Calculated properties

We ran DFT (LDA) on MnSO4 (Cmcm) (remark: in its own antiferromagnetic order) and found that its magnetic moment is 0.00 μB/formula unit.
We ran optB86b-vdW on TiHg (P4/mmm) (remark: other calculations of this phase find no net moment) and found that its magnetic moment is 0.55 μB/formula unit.
We ran DFT-PBEsol on KCaF3 (R3c, #161) and found that its net magnetic moment is 0.00 μB/formula unit.
We ran DFT-r2SCAN on HfFe2Si2 (Pbcm, #57) and found that its M_tot is 0.00 μB per formula unit.
When Mn2SiO5 (C2/c, #15) is calculated with DFT-r2SCAN, the total magnetic moment is 0.00 μB/formula unit.
We ran DFT-r2SCAN on Ti39N41 (P-3m1) and found that its net moment m per formula unit is 0.00 μB.
When Cs2ZnHf5N8 (P2/m, #10) is calculated with DFT-r2SCAN, the net moment is 0.00 μB/formula unit.
When NiMoO3F2 (Cmcm, #63) is calculated with DFT-r2SCAN, the total spin moment is 0.00 μB per formula unit.
When Lu2IrPd (Fm-3m) is calculated with DFT-r2SCAN, the magnetic moment is 0.00 μB per formula unit.
We ran DFT-PBEsol on Mn2Fe4CoPd5 (Pmm2, #25) (remark: not the ground state) and found that its magnetic moment per formula unit is 22.28 μB.
We ran r2SCAN+U on Magnéli phase W10O29 (remark: the magnetic order is undecided) and found that its magnetic moment per formula unit is 0.24 μB.
When CoFe2F6 (C2/m) is calculated with r2SCAN+U, the total spin moment is 5.00 μB per formula unit.
We ran DFT-r2SCAN on KNi16Be12HgSe4 (P4/mmm, #123) (remark: the magnetic order is undecided) and found that its M_tot is 3.59 μB per formula unit.
We ran DFT-r2SCAN on HfCu2As2 (P-3m1, #164) and found that its net magnetic moment is 0.00 μB per formula unit.
When Cs2CaNiF6 (Fm-3m, #225) is calculated with DFT-r2SCAN (remark: the magnetic order is undecided), the total magnetic moment is 0.00 μB/formula unit.
We ran DFT-r2SCAN on Ca3Pt (Pnma, #62) and found that its net magnetic moment is 0.00 μB per formula unit.
We ran DFT-r2SCAN on Ba2CuO2(OH)2 (P21/m) and found that its magnetic moment per formula unit is 0.00 μB.
We ran DFT-r2SCAN on Ag2FeGeS4 (Pmn21) and found that its magnetic moment is 0.00 μB/formula unit.
We ran r2SCAN+rVV10 on Cu2CdSiSe3S (Cm, #8) and found that its magnetic moment is 0.00 μB per formula unit.
We ran DFT-r2SCAN on Y4ZrRh6Ge6 (Im-3m, #229) and found that its M_tot is 1.84 μB per formula unit.
We ran DFT-r2SCAN on RbKCu4Si2 (R-3m) and found that its magnetic moment per formula unit is 0.00 μB.
When VFe3 (I4/mmm, #139) is calculated with DFT-r2SCAN (remark: doubtful; another spin order may be lower), the magnetic moment is 5.90 μB per formula unit.
We ran r2SCAN+U on MgFeGe2O6 (C2/c, #15) and found that its total spin moment is 0.00 μB/formula unit.
When KBaFeO3 (Cmce, #64) is calculated with r2SCAN+U, the M_tot is 0.00 μB per formula unit.